Calculations on rock-salt CaO [Fm-3m] with rVV10 yield a computed band gap of 3.59 eV. In experiments on CaO (Fm-3m), the band gap is 6.9 eV (direct, optical).